First-principles data

| compound | symmetry | functional | remark | ΔE‡(N2* dissociation, RPBE) [eV] | transition-state energy ETS for dissociative adsorption of N2 with the RPBE functional [eV] | RPBE energy of N2 fragments coadsorbed on neighboring sites [eV] |
|---|---|---|---|---|---|---|
| (110) LiPr2Ni2 surface | No. 127 | RPBE | on (110), next to Li, Ni and Pr | 0.68 | -0.17 | -1.67 |